Computed values

| Formula | Space group | System | Method | Remark | Result |
|---|---|---|---|---|---|
| diamond cubic Si | Fd-3m | Al on Si's site next to a vacancy of Si | r2SCAN meta-GGA | - | (+/0) level relative to the valence band maximum 0.03 eV; (0/-) level relative to the valence band maximum 0.29 eV; (-/2-) level relative to the valence band maximum 0.68 eV |
| zinc-blende GeSi | F-43m | Au on Si's site | r2SCAN with HSE06 band edges | further charges may be stable | (0/-) level relative to the valence band maximum 0.62 eV; (0/-) level's depth below the conduction band minimum 0.48 eV |
| MgZnSe2 | Cm, #8 | Va_Se, 2a position with (x, y, z) = (0.93, 0, 0.32) | HSE06 hybrid DFT | - | (2+/0) level relative to the valence band maximum 1.75 eV; (2+/0) level's depth below the conduction band minimum 1.25 eV; (0/-) level relative to the valence band maximum 2.86 eV; (0/-) level's depth below the conduction band minimum 0.13 eV; (-/2-) level relative to the valence band maximum 2.89 eV; (-/2-) level's depth below the conduction band minimum 0.11 eV |
| Cu2ZnSiS4 | Pmn21 | S vacancy, site 4b at 0.24 0.83 0.87 | r2SCAN with HSE06 band edges | further charges may be stable | (2+/0) level relative to the valence band maximum 0.42 eV; (2+/0) level's depth below the conduction band minimum 2.25 eV; (0/-) level relative to the valence band maximum 1.54 eV; (0/-) level's depth below the conduction band minimum 1.12 eV; (-/2-) level relative to the valence band maximum 2.04 eV; (-/2-) level's depth below the conduction band minimum 0.63 eV |
| SrAl2GeO6 | C2/c, #15 | Ga_Ge | HSE06 hybrid DFT | further charges may be stable | (0/-) level relative to the valence band maximum 1.18 eV; (0/-) level's depth below the conduction band minimum 4.43 eV |
| CdSO4·H2O | P21/c, #14 | N_O, site multiplicity 4, Wyckoff letter e, coordinates 0.28 0.1 0.23 | r2SCAN with HSE06 band edges | - | (+/0) level relative to the valence band maximum 1.89 eV; (+/0) level's depth below the conduction band minimum 3.74 eV; (0/-) level relative to the valence band maximum 2.12 eV; (0/-) level's depth below the conduction band minimum 3.50 eV |
| Ga2SiSe | I-42d, #122 | Si_i | r2SCAN with HSE06 band edges | - | (2+/+) level relative to the valence band maximum 0.50 eV; (2+/+) level's depth below the conduction band minimum 1.25 eV; (+/0) level relative to the valence band maximum 0.72 eV; (+/0) level's depth below the conduction band minimum 1.03 eV; (0/-) level relative to the valence band maximum 1.19 eV; (0/-) level's depth below the conduction band minimum 0.56 eV |
| anatase TiO2 | - | N_i | HSE06 hybrid DFT | - | (5+/3+) level relative to the valence band maximum 1.58 eV; (5+/3+) level's depth below the conduction band minimum 2.09 eV; (3+/2+) level relative to the valence band maximum 2.38 eV; (3+/2+) level's depth below the conduction band minimum 1.29 eV |
| Zn2MoO4(TeO3) | P21, #4 | Va_O, 2a position with (x, y, z) = (0.25, 0.99, 0.05) | r2SCAN with HSE06 band edges | - | (2+/0) level relative to the valence band maximum 2.70 eV; (2+/0) level's depth below the conduction band minimum 2.10 eV |
| HfO2 | Pca21, #29 | (Mg_Hf + Y_Hf) complex | PBE0 | - | (0/-) level relative to the valence band maximum 1.31 eV; (-/3-) level relative to the valence band maximum 2.02 eV |
| LaInGeS4 | P21 | F on S's site, site 2a at 0.01 0.26 0.78 | HSE06 hybrid DFT | - | (+/-) level relative to the valence band maximum 0.97 eV; (+/-) level's depth below the conduction band minimum 1.20 eV |
| SrMgP3O2N5 | P21/c, #14 | Va_N, site multiplicity 4, Wyckoff letter e, coordinates 0.32 0.02 0.7 | HSE06 hybrid DFT | further charges may be stable | (+/-) level relative to the valence band maximum 3.01 eV; (+/-) level's depth below the conduction band minimum 2.60 eV |
| H-LaBO3 | - | O_i | DD-RSH-CAM | - | (+/0) level relative to the valence band maximum 1.51 eV; (+/0) level's depth below the conduction band minimum 6.60 eV; (0/2-) level relative to the valence band maximum 3.24 eV; (0/2-) level's depth below the conduction band minimum 4.88 eV |
| Pd(IO3)2 | Pbca, #61 | O_i | r2SCAN+rVV10 with HSE06 band edges | - | (-/2-) level relative to the valence band maximum 1.93 eV; (-/2-) level's depth below the conduction band minimum 0.92 eV |
| foordite SnNb2O6 | - | Nb_i | DD-RSH-CAM | - | (5+/3+) level relative to the valence band maximum 1.59 eV; (5+/3+) level's depth below the conduction band minimum 1.24 eV; (3+/2+) level relative to the valence band maximum 2.06 eV; (3+/2+) level's depth below the conduction band minimum 0.77 eV; (2+/+) level relative to the valence band maximum 2.11 eV; (2+/+) level's depth below the conduction band minimum 0.71 eV |
| zinc blende ZnTe | - | (Va_Zn + H_i) complex | HSE06 hybrid DFT | v_Zn–H_i(-3) is lower with its parts further apart | (-/3-) level relative to the valence band maximum 2.21 eV; (-/3-) level's depth below the conduction band minimum 0.03 eV |
| Sr2Sn | Pnma, #62 | Sr_i | HSE06 hybrid DFT | further charges may be stable | (2+/+) level relative to the valence band maximum 0.56 eV; (2+/+) level's depth below the conduction band minimum 0.03 eV; (+/0) level relative to the valence band maximum 0.59 eV; (+/0) level's depth below the conduction band minimum 0.00 eV |
| Mg2In2Se5 | P-3m1, #164 | Va_Mg | HSE06 hybrid DFT | further charges may be stable | (0/2-) level relative to the valence band maximum 1.04 eV; (0/2-) level's depth below the conduction band minimum 0.41 eV |
| Ba3SrO4 | Cmmm, #65 | Ba_i | HSE06 hybrid DFT | further charges may be stable | (2+/+) level relative to the valence band maximum 3.40 eV; (2+/+) level's depth below the conduction band minimum 0.00 eV; (+/0) level relative to the valence band maximum 3.40 eV; (+/0) level's depth below the conduction band minimum 0.00 eV |
| Sr4Hf3SnO12 | P-1, #2 | Sb_Sn | r2SCAN with HSE06 band edges | - | (+/-) level relative to the valence band maximum 4.32 eV; (+/-) level's depth below the conduction band minimum 1.61 eV |
| Ag3HfF7 | Cm | O on F's site, site 4b at 0.36 0.19 0.86 | HSE06 hybrid DFT | - | (+/0) level relative to the valence band maximum 0.73 eV; (+/0) level's depth below the conduction band minimum 2.76 eV; (0/-) level relative to the valence band maximum 1.65 eV; (0/-) level's depth below the conduction band minimum 1.85 eV |
| sphalerite-type CdTe | - | (P_Te + Va_Cd) complex | HSE06 hybrid DFT | the host may rearrange around P_Te–v_Cd(+1); the host may rearrange around P_Te–v_Cd(-1); P_Te–v_Cd can rearrange into a lower defect | (+/-) level relative to the valence band maximum 0.65 eV; (+/-) level's depth below the conduction band minimum 0.86 eV |
| ScInS2 | R-3m, #166 | Sc_i | HSE06 hybrid DFT | - | (3+/+) level relative to the valence band maximum 0.33 eV; (3+/+) level's depth below the conduction band minimum 0.51 eV |
| InAsSe3 | C2/m, #12 | Se_In | r2SCAN+rVV10 with HSE06 band edges | - | (0/-) level relative to the valence band maximum 0.35 eV; (0/-) level's depth below the conduction band minimum 0.53 eV |